Simulation summary

anti-K2NiF4-type Ca4Sb2O(1 0 1) surface, CaO termination above Ca, from the bulk band edges by HSE06 hybrid DFT => surface electron affinity 1.09 eV
CuGaGeTe4(1 0 0) surface (I-4, tetragonal), 2 Te termination above CuGaGe, from the bulk band edges by HSE06 hybrid DFT => surface electron affinity 3.98 eV
Mg4P6ON12(2 1 1) surface (I-43m, cubic), half a layer of N termination above N, from the bulk band edges by HSE06 hybrid DFT => surface electron affinity 1.86 eV